Calculated properties

crystal, space group, functional, result
alpha-Ti, -, RPBE, unit cell volume 35.68 Å³; number of atoms in the cell 2
Al₂TeSe, "P4/mmm, No. 123", PET-MAD-S 1.6 (machine-learned potential), unit cell volume (4 atoms) 83.77 Å³
V2O(PO4), I41/amd, r2SCAN+U, unit cell volume 361.0 Å³; number of atoms in the cell 32
CaRhSb₂, "P4/nmm, No. 129", r²SCAN, unit cell volume (Z = 2) 193.6 Å³
KBa₇W₈O₃₂, "P1, No. 1", B3LYP, unit cell volume 844.8 Å³; number of formula units Z 1
Ba₂RhPd₃Bi₄, "P4̄m2, No. 115", r2SCAN+rVV10, unit cell volume 257.8 Å³; number of atoms in the cell 10
ScVIr₆, "P4/mmm, No. 123", SOGGA, unit cell volume 112.9 Å³; number of atoms in the cell 8
NaLu₂NbO₆, "R3, No. 146", GGA-PBEsol, unit cell volume (hexagonal axes) 391.4 Å³; number of atoms in the cell 30; volume per atom 13.05 Å³
C₁₄H₂₀Co₃N₂₂O₁₀, "P1̄, No. 2", r2SCAN+rVV10, unit cell volume (69 atoms) 735.5 Å³
scheelite-type CaMoO₄, -, GGA-PBEsol, unit cell volume (Z = 4) 306.9 Å³
BaLa5P6, C2/m, r2SCAN+rVV10, unit cell volume (Z = 2) 688.1 Å³
TaTi3C2, Pm, PET-OMat-S (machine-learned potential), unit cell volume (6 atoms) 80.78 Å³
Li₂Ca₂SbBi, "P6̄m2, No. 187", optB88-vdW, unit cell volume 151.7 Å³; number of formula units Z 1
CsAc₂CuTeSe₃, "Cmcm, No. 63", r2SCAN+rVV10, unit cell volume 1086 Å³; number of formula units Z 4; volume per atom 33.94 Å³
Rb3KZn2SnPb, Pm, HSE, unit cell volume (8 atoms) 320.3 Å³
C₇H₆N₂, "P2₁, No. 4", PET-OMAD-S+D3(BJ) (machine-learned potential), unit cell volume 268.4 Å³; number of formula units Z 2